First-principles data

1. Mo4BS8Br3 [P-6]: r2SCAN+rVV10 conventional cell volume (16 atoms) 346.6 Å³